{"compound": "ZrSeS", "space_group": "No. 186", "method": "r2SCAN+rVV10", "distance to the next valence band [eV]": 0.00}
{"compound": "Sr2Mg2Zn3", "space_group": "No. 12", "method": "r2SCAN meta-GGA", "quadrupole coupling size (Mg) [MHz]": 3.85, "highest NQR line (Mg) [MHz]": 1.04}
{"compound": "colquiriite lithium calcium aluminium fluoride", "method": "r2SCAN meta-GGA", "formation energy [eV/atom]": -3.87}
{"compound": "CoOsP", "space_group": "No. 62", "system": "(2 1 0)-oriented surface, slab: large", "method": "r2SCAN meta-GGA", "adsorption energy of H2O by r2SCAN [eV]": -0.55, "adsorption energy of NH3 by r2SCAN [eV]": -1.15, "adsorption energy of H2O less that of NH3 by r2SCAN [eV]": 0.60}
{"compound": "amorphous Ge85Al10La5 oxide", "method": "r2SCAN+rVV10", "remark": "a learned potential made the glass", "density [g/cm³]": 3.91}
{"compound": "In2Al2As3Sb", "space_group": "No. 160", "method": "DFT (PBEsol)", "lowest optical phonon at the zone centre (negative if imaginary) [cm⁻¹]": 29.11}
{"compound": "In2Ga3As3S3", "space_group": "Pmm2", "system": "holes", "method": "r2SCAN + spin-orbit coupling", "highest power factor over relaxation time (300 K) [×10¹⁰ W/(m K² s)]": 11, "highest power factor over relaxation time (600 K) [×10¹⁰ W/(m K² s)]": 21, "highest power factor over relaxation time (900 K) [×10¹⁰ W/(m K² s)]": 29}
{"compound": "MnGa4Al", "space_group": "No. 140", "system": "(1 1 0)-oriented surface", "method": "r2SCAN meta-GGA", "remark": "on the first side of (110), next to Al, Ga and Mn", "barrier to splitting adsorbed N2 in r2SCAN [eV]": 1.40, "barrier to splitting gaseous N2 in r2SCAN [eV]": 1.20, "transition-state energy for splitting N2 in r2SCAN [eV]": 1.200}
{"compound": "Y3Mg3Zn8", "space_group": "No. 71", "method": "r2SCAN meta-GGA", "shear modulus [GPa]": 35.3, "Young's modulus [GPa]": 90.3, "Poisson ratio": 0.28, "density [g/cm³]": 5.35, "hydrostatic bulk modulus [GPa]": 67.9, "universal anisotropy index": 2.5}
{"compound": "CsAgHfTe3", "space_group": "P21/m", "system": "F on Te's site, site 2e at 0.75 0.25 0.43, in the growth that favours it most", "method": "r2SCAN+rVV10 with HSE06 band edges", "remark": "further charges may be stable", "formation energy with Fermi level in mid gap [eV]": 1.50}
{"compound": "Na3Ba(NO3)4", "space_group": "No. 155", "method": "r2SCAN meta-GGA", "volume [Å³/atom]": 13.6}
{"compound": "L12 Ni3Co", "space_group": "No. 221", "system": "+2.4% biaxial strain in the (001) plane", "method": "MEAM (force field)", "lowest optical phonon at the zone centre (negative if imaginary) [cm⁻¹]": 196.1}
{"compound": "CuIn3Se5", "space_group": "No. 1", "method": "r2SCAN+rVV10", "net magnetic moment [μB/atom]": 0.00}
{"compound": "K2SrBeI4Br2", "space_group": "No. 15", "method": "r2SCAN meta-GGA", "formation energy [eV/atom]": -1.58}
{"compound": "Na2PdO2", "space_group": "No. 36", "method": "r2SCAN meta-GGA", "r2SCAN gap without the coupling [eV]": 1.87}
{"compound": "K2LaBiTe4", "space_group": "No. 10", "method": "r2SCAN+rVV10 shifted to the HSE06 gap", "calculated onset above band gap [eV]": 0.24, "onset of direct absorption at 10 per μm [eV]": 2.64, "direct absorption at 589 nm [per μm]": 0.00, "efficiency of an ideal solar cell 0.5 μm thick by direct absorption [%]": 13.8}
{"compound": "NiFeSi2O6", "space_group": "No. 15", "method": "r2SCAN+U", "bulk modulus [GPa]": 110}
{"compound": "BaAg2SnTeSe3", "space_group": "No. 1", "system": "(-1 1 1)-oriented surface, TeSe-terminated, with BaAg beneath, from the bulk band edges", "method": "r2SCAN+rVV10", "surface electron affinity [eV]": 4.16}
{"compound": "calcium ferrate(IV) (CaFeO3)", "space_group": "No. 2", "method": "r2SCAN+U shifted to the HSE06 gap", "calculated onset above band gap [eV]": 0.11, "onset of direct absorption at 10 per μm [eV]": 3.25, "direct absorption at 589 nm [per μm]": 0.00, "efficiency of an ideal solar cell 0.5 μm thick by direct absorption [%]": 10.0}
{"compound": "Cs3Er2I9", "space_group": "No. 194", "method": "HSE06 hybrid DFT", "electronic permittivity": 3.52, "refractive index": 1.88, "birefringence": 0.012, "reflectance below the gap": 0.093, "electronic polarisability [Å³ per formula unit]": 68.4}
{"compound": "a-Ta2O5–TiO2–HfO2 (37 mol% Ta2O5, 49.3 mol% TiO2, 13.7 mol% HfO2)", "method": "r2SCAN+rVV10", "remark": "a learned potential made the glass; this method failed its lab check; its conductivities tend to be low", "Allen-Feldman thermal conductivity (100 K) [W/(m K)]": 0.386, "Allen-Feldman thermal conductivity (150 K) [W/(m K)]": 0.533, "Allen-Feldman thermal conductivity (200 K) [W/(m K)]": 0.643, "Allen-Feldman thermal conductivity (250 K) [W/(m K)]": 0.724, "Allen-Feldman thermal conductivity (400 K) [W/(m K)]": 0.862, "Allen-Feldman thermal conductivity (500 K) [W/(m K)]": 0.908}
{"compound": "ScGa2AlO6", "space_group": "No. 15", "method": "HSE06 hybrid DFT", "calculated least direct gap [eV]": 5.08, "calculated band gap with spin-orbit coupling [eV]": 5.00}
{"compound": "Sm2MgGe2", "space_group": "No. 127", "method": "r2SCAN meta-GGA", "quadrupole coupling size (Ge) [MHz]": 43.3, "highest NQR line (Ge) [MHz]": 6.65}
{"compound": "B2 FeCo", "system": "isolated Te solute atom", "method": "r2SCAN meta-GGA", "remark": "it replaces Fe", "heat of solution at saturation [eV]": 1.89, "change of volume [Å³ per solute atom]": 8.9}
{"compound": "Bi(0001)/ZrSiO4(101) (zircon type) interface", "method": "r2SCAN+rVV10", "remark": "this method failed a lab check: a work of adhesion's change between two substrates", "work of separation [J/m²]": 0.460, "work of adhesion (at most twice the metal's surface energy) [J/m²]": 0.459, "contact angle [degrees]": 61.7}
{"compound": "Ba2GaNbO6", "space_group": "No. 225", "system": "K_{Ba}", "method": "HSE06 hybrid DFT", "remark": "further charges may be stable", "transition level above valence band (+1/-1) [eV]": 0.39, "transition level below conduction band (+1/-1) [eV]": 4.42}
{"compound": "InGa3Al2Sb6", "space_group": "Pmm2", "method": "r2SCAN meta-GGA", "hole mass (harmonic mean over directions) [m_e]": 0.105, "shear modulus (Hill average) [GPa]": 31.26, "Young's modulus (Hill average) [GPa]": 78.23, "Poisson's ratio (Hill average)": 0.251, "Vickers hardness (empirical estimate) [GPa]": 4.721}
{"compound": "La3AgSiTe7", "space_group": "No. 173", "method": "r2SCAN+rVV10", "field gradient Vzz (Ag) [×10²¹ V/m²]": 14.7, "field gradient's asymmetry (Ag)": 0.00, "field gradient Vzz (La) [×10²¹ V/m²]": -5.29, "field gradient's asymmetry (La)": 0.83, "quadrupole coupling size (La) [MHz]": 26.3, "highest NQR line (La) [MHz]": 5.22}
{"compound": "Mg3TeSe2", "space_group": "Cc", "system": "Te on Se's site, site 4a at 0.39 0.25 0.63, in the growth that favours it most", "method": "r2SCAN+rVV10 with HSE06 band edges", "formation energy with Fermi level in mid gap [eV]": -0.04}
{"compound": "Zr6CN2", "space_group": "No. 162", "method": "r2SCAN meta-GGA", "shear modulus [GPa]": 77}
{"compound": "caesium antimony bromide (Cs3Sb2Br9)", "space_group": "No. 164", "method": "r2SCAN+rVV10", "rms displacement at 298 K (Cs, c) [Å]": 0.206, "rms displacement at 298 K (Cs, perpendicular to c) [Å]": 0.200, "rms displacement at 298 K (Sb, c) [Å]": 0.127, "rms displacement at 298 K (Sb, perpendicular to c) [Å]": 0.137, "rms displacement at 298 K (Br, c) [Å]": 0.197, "rms displacement at 298 K (Br, perpendicular to c) [Å]": 0.198}
{"compound": "YRh2GaGe", "space_group": "No. 129", "method": "r2SCAN meta-GGA", "lowest optical phonon at the zone centre (negative if imaginary) [cm⁻¹]": 58.25}